DFT results

We ran r2SCAN on Ga2Al2N3As in Cm, monoclinic and found that its cell volume (16 atoms) is 215.5 Å³.

When Cs2CaS2 in Ibam, orthorhombic is calculated with LDA, the volume of the unit cell (20 atoms) is 689.5 Å³ and the volume per atom is 34.48 Å³.

When TiVS2 in P-31m, trigonal is calculated with PBEsol, the volume of the unit cell (12 atoms) is 163.2 Å³ and the volume per atom is 13.60 Å³.

We ran LDA on Sn3Zn3Se4Te2 in P3m1, trigonal and found that its cell volume is 360.3 Å³ and its number of formula units Z is 1.

When BaSrAu in I4mm is calculated with r²SCAN+rVV10, the conventional cell volume (Z = 2) is 226.3 Å³.

When BaSrPb2Se4 in P2/m, monoclinic is calculated with LDA, the volume of the conventional unit cell is 237.3 Å³ and the number of formula units Z is 1.

We ran r2SCAN on TiNb3Pd12 in P-3m1, trigonal and found that its unit cell volume (16 atoms) is 243.0 Å³.

When rock-salt KCl in Fm-3m is calculated with PBEsol, the unit cell volume (Z = 4) is 243.9 Å³ and the volume per atom is 30.48 Å³.

We ran r²SCAN+U on schafarzikite-type MnSb2O4 and found that its conventional cell volume (28 atoms) is 461.4 Å³.

We ran r²SCAN+rVV10 on Sn3SbTe2 in Immm, orthorhombic and found that its unit-cell volume is 363.2 Å³ and its number of atoms in the cell is 12.

When Nb2V2S5Te3 in Pm, monoclinic is calculated with rev-vdW-DF2, the unit cell volume (12 atoms) is 257.2 Å³.

When SbOF in Pca21 is calculated with r²SCAN+D4, the unit cell volume is 190.1 Å³ and the number of formula units Z is 4.

We ran HSE06 on Zr3Sc2Zn in P4/mmm, tetragonal and found that its volume of the conventional unit cell is 133.1 Å³ and its number of atoms in the cell is 6.

We ran PBE+D3 on D024 TiNi3 and found that its unit cell volume is 181.1 Å³, its number of formula units Z is 4 and its volume per atom is 11.32 Å³.

When ZrTiO4 in Pmma is calculated with rigid-ion Morse (force field), the unit cell volume (12 atoms) is 155.7 Å³.

When MnCu5 in P2/m is calculated with SevenNet-0 (machine-learned potential), the cell volume V (6 atoms) is 72.22 Å³.